First-principles data

* Cs1 Hf5 N10 Zr4 in R$\bar{3}$m, rhombohedral: r²SCAN cell volume V (hexagonal axes) 771.0 Å³, number of formula units Z 3, volume per atom 12.85 Å³
* Bi1 Sb3 Se2 Te4 in Cm, monoclinic: MACE-MPA-0+D3(BJ) (machine-learned potential) conventional cell volume (20 atoms) 609.5 Å³
* C1 Mo2 in P$\bar{3}$m1, trigonal: MACE-MPA-0 (machine-learned potential) unit cell volume (3 atoms) 37.09 Å³
* In2 Ni3 S2 in R$\bar{3}$m, rhombohedral: GGA-PBE cell volume (hexagonal axes, Z = 3) 348.9 Å³, volume per atom 16.62 Å³
* Al1 Cd1 In1 Se4 in I$\bar{4}$, tetragonal: SevenNet-0 (machine-learned potential) unit cell volume (Z = 2) 406.5 Å³
* Ge2 Hg1 Mg1 P4 in I$\bar{4}$, tetragonal: PET-OMAD-S (machine-learned potential) unit cell volume 351.2 Å³, number of atoms in the cell 16
* Bi2 Ga3 P1 in Imm2, orthorhombic: r²SCAN conventional cell volume (Z = 2) 330.3 Å³, volume per atom 27.52 Å³
* AgAlSnS4 in C2: r²SCAN unit-cell volume 1005 Å³, number of formula units Z 6
* Ga1 Pt6 Sb1 in Fm$\bar{3}$m, cubic: HSE unit cell volume (Z = 4) 499.8 Å³, volume per atom 15.62 Å³
* I1 In1 in Cmcm, orthorhombic: GGA-PBE unit cell volume (Z = 4) 313.8 Å³
* Bi5 Sb3 Sc10 Te2 in Amm2, orthorhombic: MACE-MPA-0 (machine-learned potential) cell volume (40 atoms) 1059 Å³
* CsCu2ICl2 in P21/m: r²SCAN+rVV10 cell volume (12 atoms) 330.0 Å³